Calculated properties

Compound  Space group  Theory  Result  measured
Re2La5O12  C2/m  HSE06  largest magnitude of the magnetisation integrated over one Re-centred atomic sphere 0.82 μB; largest magnitude of the magnetisation integrated over one O-centred atomic sphere 0.11 μB  -
NaCl2F8  C2/c  HSE06  largest magnitude of the magnetisation integrated over one Cl-centred atomic sphere 0.14 μB  -
RhCuBi2O6  P21/c  HSE06  largest magnitude of the magnetisation integrated over one Cu-centred atomic sphere 0.72 μB; largest magnitude of the magnetisation integrated over one Rh-centred atomic sphere 0.49 μB  -
HfCsCl14  P1  HSE06  largest magnitude of the magnetisation integrated over one Cl-centred atomic sphere 0.47 μB  -
PaCs4Se4  I-42m  HSE06  largest magnitude of the magnetisation integrated over one Pa-centred atomic sphere 0.82 μB  -
MoNaCs2Br6  Fm-3m  HSE06  largest magnitude of the magnetisation integrated over one Mo-centred atomic sphere 2.25 μB  -
Pa2SrSe5  I4/mcm  HSE06  largest magnitude of the magnetisation integrated over one Pa-centred atomic sphere 0.89 μB  -
InMnRb2Br6  Fm-3m  HSE06  largest magnitude of the magnetisation integrated over one Mn-centred atomic sphere 4.46 μB; largest magnitude of the magnetisation integrated over one In-centred atomic sphere 0.18 μB  -
MnSrTl2Cl6  R-3  HSE06  largest magnitude of the magnetisation integrated over one Mn-centred atomic sphere 4.49 μB  -
FeSr2AsO6  Fm-3m  HSE06  largest magnitude of the magnetisation integrated over one Fe-centred atomic sphere 4.02 μB  -
ZnFeRhO4  Imma  HSE06  largest magnitude of the magnetisation integrated over one Fe-centred atomic sphere 4.06 μB; largest magnitude of the magnetisation integrated over one O-centred atomic sphere 0.19 μB  -
Mn2HgCs3Br9  R3m  HSE06  largest magnitude of the magnetisation integrated over one Mn-centred atomic sphere 4.55 μB  -
WInO4  Cmmm  HSE06  largest magnitude of the magnetisation integrated over one W-centred atomic sphere 0.44 μB  -
NiGeSbO6  P-31c  HSE06  largest magnitude of the magnetisation integrated over one Ni-centred atomic sphere 1.78 μB; largest magnitude of the magnetisation integrated over one O-centred atomic sphere 0.42 μB  -
Li2FeVP2O8  P21/m  HSE06  largest magnitude of the magnetisation integrated over one Fe-centred atomic sphere 3.47 μB; largest magnitude of the magnetisation integrated over one V-centred atomic sphere 2.27 μB  -
MnLaSrO4  Cmcm  HSE06  largest magnitude of the magnetisation integrated over one Mn-centred atomic sphere 3.29 μB  MnLaSrO4 (K2NiF4 type, I4/mmm): ordered moment = 3.3 μB (for Mn, neutron diffraction)
SnSc2NiO6  R3  HSE06  largest magnitude of the magnetisation integrated over one Ni-centred atomic sphere 1.72 μB  -
Ni2SrTl3F9  P-3m1  HSE06  largest magnitude of the magnetisation integrated over one Ni-centred atomic sphere 1.75 μB  -
Ba4KF10  I4/m  HSE06  largest magnitude of the magnetisation integrated over one F-centred atomic sphere 0.13 μB  -
steedeite (Mn2NaH2Si3BO11)  -  HSE06  largest magnitude of the magnetisation integrated over one Mn-centred atomic sphere 4.29 μB  -
SnMn2TlO6  P1  HSE06  largest magnitude of the magnetisation integrated over one Mn-centred atomic sphere 4.13 μB  -
Rb2MnV2O7  P42/mnm  HSE06  largest magnitude of the magnetisation integrated over one Mn-centred atomic sphere 4.05 μB  -
WYBa2O6  P42/m  HSE06  largest magnitude of the magnetisation integrated over one W-centred atomic sphere 0.41 μB  -
Na4(O2)F5  C2/m  HSE06  largest magnitude of the magnetisation integrated over one O-centred atomic sphere 0.28 μB  -